DFT (r2SCAN) predicts that the (001) surface of Y2RuZn in P4/mmm (ending in Y over Ru and, on the other side, ending in Zn over Y) has an average surface energy of 1.16 J m-2 and a mean tensile surface stress τ (in-plane average) of 1.5 N/m.

DFT (r2SCAN) predicts that hexagonal YAlCO in P63mc (600 K) has a lattice thermal conductivity along the a axis within a single 100 nm grain of 6.3 W m-1 K-1, a b-axis κph within one 100 nm crystallite of 6.3 W m-1 K-1 and a lattice thermal conductivity κL of an individual 100 nm crystallite along the c axis of 5.0 W m-1 K-1.

r²SCAN with HSE06 band edges gives P vacancy in Ca5P8 in C2/m (site 4i at 0.45 0 0.34, in the growth that favours it most) a formation energy at the VBM for charge state +3 of 0.60 eV, a formation energy at the VBM for charge state +2 of 0.10 eV, a formation energy at the VBM for charge state +1 of 0.07 eV, a formation energy at the VBM for charge state 0 of 1.92 eV and a formation energy at the VBM for charge state -1 of 4.00 eV.

DFT (r2SCAN) gives rhombohedral CaY2HfO6 in R3 an E_coh with spin-orbit coupling of 7.04 eV/atom.